1. tetragonal scheelite BiO₄V: SevenNet-0 (machine-learned potential) volume of the unit cell (24 atoms) 315.7 Å³
2. B₂O₆Te (P2₁/c, monoclinic): r2SCAN volume of the unit cell (Z = 4) 491.4 Å³
3. AlF₆KNa₂ (Fm3̄m, cubic): PBE volume of the unit cell 629.7 Å³, number of atoms in the cell 40
4. NaF2H (R-3m): r2SCAN volume of the unit cell (hexagonal axes, Z = 3) 137.1 Å³
5. Sb2Se2Te (R3m): PET-OMAD-S+D3(BJ) (machine-learned potential) volume of the unit cell (hexagonal axes) 395.4 Å³, number of atoms in the cell 15
6. CaMg2Bi2 (P-3m1): LDA volume of the unit cell 143.6 Å³, number of atoms in the cell 5
7. Ga7AlSe8 (P3m1): vdW-DF2 volume of the unit cell 448.8 Å³, number of atoms in the cell 16, volume per atom 28.05 Å³
8. Cu₂InO₄Sc (C2/m, monoclinic): LDA volume of the unit cell (16 atoms) 204.8 Å³
9. BaO₃Zr (R3̄c, rhombohedral): PET-OMAD-S (machine-learned potential) volume of the unit cell (hexagonal axes) 438.6 Å³, number of formula units Z 6
10. C₂HgN₂Te₂ (P2₁/c, monoclinic): LDA volume of the unit cell (Z = 2) 332.2 Å³
11. Hg₂MgS₃ (Cm, monoclinic): HSE06 volume of the unit cell (Z = 2) 297.4 Å³
12. ordered W₀.₂₅Mo₀.₇₅N (Pmm2, orthorhombic): PBEsol volume of the unit cell (8 atoms) 79.77 Å³, volume per atom 9.971 Å³
13. BiO₃Ru (R3m, rhombohedral): MACE-MPA-0 (machine-learned potential) volume of the unit cell (hexagonal axes, 15 atoms) 202.1 Å³
14. chalcopyrite-type LiN₂P: PET-OMat-S+D3(BJ) (machine-learned potential) volume of the unit cell (Z = 4) 146.4 Å³
15. NbRu (Cmmm, orthorhombic): PBE volume of the unit cell (Z = 2) 64.16 Å³
16. AlGaNP (Pmm2, orthorhombic): r2SCAN volume of the unit cell (Z = 1) 60.50 Å³
17. AgCu₅Se (P4/mmm, tetragonal): HISS volume of the unit cell 103.6 Å³, number of atoms in the cell 7, volume per atom 14.79 Å³
18. InLi₃ (C2/m, monoclinic): PBE volume of the unit cell (16 atoms) 297.3 Å³
19. BiO₈V₂Y (I4̄m2, tetragonal): revTPSS volume of the unit cell (Z = 2) 336.6 Å³, volume per atom 14.03 Å³
20. GeMoSi (I4mm, tetragonal): PET-OMAD-S (machine-learned potential) volume of the unit cell 84.19 Å³, number of atoms in the cell 6
21. CdZnSb3As (P21/c): r2SCAN volume of the unit cell 745.9 Å³, number of atoms in the cell 24, volume per atom 31.08 Å³
22. Yb2NiPdSb2 (P-4m2): mBEEF (remark: doubtful) volume of the unit cell 131.2 Å³, number of formula units Z 1
23. AlC₂Hf (P4/mmm, tetragonal): revTPSS volume of the unit cell (Z = 1) 45.47 Å³
24. AlAsCaCdSi (P3m1, trigonal): r2SCAN volume of the unit cell 113.3 Å³, number of atoms in the cell 5
25. GdMn₂O₅Sr (I4/mmm, tetragonal): PBE+U volume of the unit cell 487.4 Å³, number of atoms in the cell 36, volume per atom 13.54 Å³
26. Ti4PdPt3Sn4 (P-43m): PBEsol volume of the unit cell 232.5 Å³, number of atoms in the cell 12, volume per atom 19.37 Å³
27. AsO₆SrV (P312, trigonal): HSE06 volume of the unit cell (9 atoms) 113.3 Å³, volume per atom 12.59 Å³
28. Sc3S4 (C2/m): PBEsol volume of the unit cell 270.9 Å³, number of atoms in the cell 14, volume per atom 19.35 Å³
29. hexagonal PbPt: PBEsol volume of the unit cell 87.67 Å³, number of formula units Z 2
30. Mn3Co4Ga (Cmmm): PBEsol volume of the unit cell (16 atoms) 178.2 Å³
31. CuGaHg₂S₄ (I4̄, tetragonal): LDA volume of the unit cell 332.8 Å³, number of atoms in the cell 16
32. Cs4Bi2CuCl12 (C2/m): r2SCAN+U+rVV10 volume of the unit cell (38 atoms) 1156 Å³